Computed values

Ag2B2SSe3 (No. 5); HSE06; volume of the unit cell: 291.8 Å³; number of formula units Z: 2
SnSi8C (No. 160); PET-OMat-S (machine-learned potential); volume of the unit cell (hexagonal axes): 588.3 Å³; number of formula units Z: 3; volume per atom: 19.61 Å³